Compound  Symmetry  Case  Method  Result
Bi2NiO6  P42/mnm  at 300 K  r2SCAN+U  lattice thermal conductivity (a) 11 W/(m K); lattice thermal conductivity (b) 11 W/(m K); lattice thermal conductivity (c) 11 W/(m K)
As3Cd2SbSn2  No. 5  at T = 600 K  r2SCAN+rVV10  lattice thermal conductivity 2.3 W/(m K); isotopically pure lattice thermal conductivity 2.3 W/(m K); lattice thermal conductivity in 100 nm grains 1.4 W/(m K); lattice thermal diffusivity 1.7 mm²/s; isochoric heat capacity 1.39 MJ/(m³ K); heat capacity weighted anharmonic linewidth percent of frequency 3.7